DFT results

With HSE06 without dispersion (on r²SCAN+D4's structures), we obtain for NbTeI [No. 12] (scheme: MBD-FI, parts: layers) an exfoliation energy in HSE06 without a dispersion term of -0.9 meV/Å².